α-quartz SiO2, Ag hopping between interstitial positions, charge state +1 / RPA+ on HSE06's orbitals (remark: this method missed its lab check) / migration barrier along [0 0 1]: 0.07 eV
rhombohedral ZrAl8C7 [R-3m], migration of the Al vacancy, path: the easiest / r2SCAN on a learned potential's paths / migration barrier Em: 1.32 eV